formula & space group & method & L* (CIELAB colour) & CIELAB red-green coordinate a* & CIELAB b* & CIELAB chroma C* \\
\hline
Sr2AlSi & P21/m, monoclinic & r2SCAN & 70 & 5 & -1 & 5 \\
SrNi2Cu3 & P6/mmm, hexagonal & r2SCAN & 76 & 4 & -5 & 7 \\
Ti3TaIr12 & P4/mmm, tetragonal & r2SCAN & 82 & 0.00 & -4 & 4 \\
Ti2Ta2Nb5 & P-1, triclinic & r2SCAN & 76 & 4 & 0.00 & 4 \\
LaRuGa3 & Pm-3m & r2SCAN & 70 & 5 & -8 & 9 \\
SrAu2Al3 & C2/m, monoclinic & r2SCAN & 78 & 6 & 7 & 10 \\
Ti2Rh5Si & Pbam, orthorhombic & r2SCAN & 80 & 1 & -3 & 3 \\
Ta3V8Pt & R3m, rhombohedral & r2SCAN & 82 & -1 & 3 & 3 \\
Ba2Ga7Al & P-4m2 & r2SCAN & 81 & 1 & -5 & 5 \\
SrCu2In3 & P6/mmm, hexagonal & r2SCAN & 84 & 0.00 & 4 & 4 \\
BaCuBiAs & P4/nmm, tetragonal & r2SCAN+rVV10 & 69 & 16 & 8 & 19 \\
ScFe3C & Pm-3m & r2SCAN & 72 & 0.00 & 4 & 4 \\